Formula	Space group	Method	Remark	Result
vacancy-ordered double perovskite Cs2SnBr6	-	r²SCAN	-	volume of the unit cell (Z = 4) 1326 Å³; volume per atom 36.84 Å³
TlZr3Se4	P-6m2	GGA-PBEsol	-	volume of the conventional unit cell 182.8 Å³; number of atoms in the cell 8
Ru4AlGe5	Amm2	r²SCAN	-	unit cell volume (Z = 2) 285.1 Å³
TiTaVSi6	P2	GGA-PBEsol	-	cell volume 122.0 Å³; number of atoms in the cell 9
LiMgScTe3	P6322	r2SCAN+rVV10	-	unit cell volume 305.3 Å³; number of formula units Z 2
Sr2SiGeO6	P21	rigid-ion Morse (force field)	-	cell volume V 310.6 Å³; number of formula units Z 2
Cd2HgS2Se	Cm	DFT-LDA	-	unit cell volume 306.3 Å³; number of formula units Z 2; volume per atom 25.52 Å³
AlRh3V4O16	C2/m	r²SCAN	-	cell volume (48 atoms) 560.2 Å³; volume per atom 11.67 Å³
ordered Hf0.5Ti0.5CrN	Pm	r²SCAN	doubtful	conventional cell volume 70.73 Å³; number of atoms in the cell 6
Ag2AuIn4Pb2	I4/mmm	r²SCAN	-	unit cell volume 459.2 Å³; number of atoms in the cell 18
MgZr5Sb2	P-4m2	r2SCAN+rVV10	-	volume of the unit cell (Z = 1) 174.8 Å³
Cu3NbTe2S2	Cmm2	r²SCAN	-	volume of the unit cell (16 atoms) 375.9 Å³
B2 FeCo	Pm-3m	PET-OMat-S (machine-learned potential)	-	unit cell volume 22.95 Å³; number of atoms in the cell 2
BaGa	Cmcm	r2SCAN+rVV10	-	unit-cell volume (8 atoms) 273.2 Å³
PbZnTe2	P-4m2	GGA-PBEsol	-	volume of the unit cell 144.1 Å³; number of atoms in the cell 4; volume per atom 36.03 Å³
P3Cl	Cmc21	vdW-DF3-opt2	-	unit-cell volume (Z = 4) 321.7 Å³